First-principles data

| crystal | symmetry | case | theory | remark | magnetic moment [μB per atom] |
|---|---|---|---|---|---|
| NiMn3C | Pm-3m, cubic | - | r²SCAN | - | 0.00 |
| AgSc3 | Imma, orthorhombic | - | r²SCAN | - | 0.00 |
| IrNaIO6 | P312, trigonal | - | r²SCAN | - | 0.00 |
| Hf6PtSb2 | P-62m | - | r²SCAN | - | 0.00 |
| RbFr4Br4 | I4/m, tetragonal | - | r2SCAN+rVV10 | - | 0.09 |
| HfLa2O5 | C2/c, monoclinic | - | r²SCAN | - | 0.00 |
| PdBa2O2F2 | I4/mmm, tetragonal | - | r²SCAN | - | 0.02 |
| CoCsO2 | P2_1/c, monoclinic | - | r2SCAN+U+rVV10 | - | 0.00 |
| Cu4ZrY3 | P4/mmm, tetragonal | - | r²SCAN | - | 0.04 |
| Cr22MoC6 | Fm-3m, cubic | - | r²SCAN | - | 0.00 |
| In2CuCo2 | I4/mmm, tetragonal | +1.2% uniaxial strain along [100] | r²SCAN | - | 0.69 |
| SnZnCu2Te2Se2 | C2, monoclinic | - | HSE06+D3 | - | 0.00 |
| UNCl | P4/nmm | - | vdW-DF2 | - | 0.67 |
| Co2Pd3 | Cmmm, orthorhombic | spins parallel | r²SCAN | - | 1.01 |
| Pt2Co | I4/mmm, tetragonal | - | r²SCAN | - | 0.92 |
| lutetium cobalt oxide | P6_3cm, hexagonal | - | r2SCAN+U | the magnetic order is undecided | 0.00 |